Crystal; Symmetry; Method; Electron polaron level depth (E_CBM − ε_pol) [eV]; Self-trapping energy of the electron polaron [eV]; Small electron polaron binding energy on a metal or metalloid site [eV]
Sn2Nb2O7; C2/m, #12; r2SCAN; 0.96; 0.34; 0.34